Sn(SeO3)2 (Pa-3, #205)
functional: r2SCAN
magnetic moment: 0.00 μB/formula unit

Tl2AgCuF8 (P-1, #2)
functional: r2SCAN
magnetic moment: 0.00 μB/formula unit